## Ca10Si6F (I-42m)
DFT (r2SCAN) results
d(log moment)/d(log volume): 0.17
K: 46.2 GPa

## ordered Cd0.5Zn0.5S0.75Se0.25 (Pm)
PET-OMat-S (machine-learned potential) results
lowest ω_opt(Γ) (< 0 if imaginary): 46.07 cm⁻¹